Q: What does DFT-r2SCAN give for HfVO4 (space group P-4m2, no. 115)?
A: The conventional cell volume (6 atoms) is 60.88 Å³.

Q: What does DFT-r2SCAN give for Mg3B2N4 (space group P2/c, no. 13)?
A: The conventional cell volume (18 atoms) is 259.0 Å³.

Q: What does PBE+D3(BJ) give for TaTe2 (space group P63/mmc)?
A: The conventional cell volume (Z = 4) is 303.3 Å³.

Task: estimate the r2SCAN+U result for MnH2P2O7 (space group C2/c).
Answer: conventional cell volume (Z = 4) 517.9 Å³

Q: What does DFT-r2SCAN give for Ti2AlN (space group P63/mmc)?
A: The conventional cell volume is 104.5 Å³, the number of formula units Z is 2 and the volume per atom is 13.06 Å³.

Q: What does DFT-r2SCAN give for RbHgInF6 (space group P312)?
A: The conventional cell volume (9 atoms) is 177.3 Å³.

Q: What does GFN1-xTB (tight binding) give for titanium(IV) sulfide (space group P6_3/mmc, no. 194) (remark: doubtful: it relaxed to a cell whose proportions differ from the given one's by over 8%)?
A: The conventional cell volume (Z = 2) is 102.4 Å³ and the volume per atom is 17.06 Å³.

Q: What does DFT-r2SCAN give for rhombohedral barium titanium oxide?
A: The conventional cell volume (hexagonal axes) is 194.9 Å³, the number of formula units Z is 3 and the volume per atom is 12.99 Å³.

Q: What does DFT-r2SCAN give for corundum-type Mg4Nb2O9?
A: The conventional cell volume (30 atoms) is 322.8 Å³.

Task: estimate the r2SCAN+U result for iron(II) aluminate (space group Imma, no. 74).
Answer: conventional cell volume 269.4 Å³ and number of atoms in the cell 28

Q: What does DFT-r2SCAN give for NbMnSi (space group P-62m, no. 189)?
A: The conventional cell volume (Z = 3) is 129.2 Å³ and the volume per atom is 14.36 Å³.

Q: What does r2SCAN+rVV10 give for RhAuBi4 (space group C2/c, no. 15)?
A: The conventional cell volume (24 atoms) is 630.0 Å³.

Q: What does DFT-r2SCAN give for hexagonal yttrium orthoaluminate (space group P6_3/mmc, no. 194)?
A: The conventional cell volume (10 atoms) is 117.5 Å³.

Q: What does rVV10 give for C8H9NTe (space group P-1, no. 2)?
A: The conventional cell volume (38 atoms) is 410.5 Å³.

Task: estimate the r2SCAN+U result for Lu2Mn3O6 (space group P-1).
Answer: conventional cell volume 144.1 Å³, number of formula units Z 1 and volume per atom 13.10 Å³

Task: estimate the DFT-r2SCAN result for half-Heusler LiBeN.
Answer: conventional cell volume (Z = 4) 81.60 Å³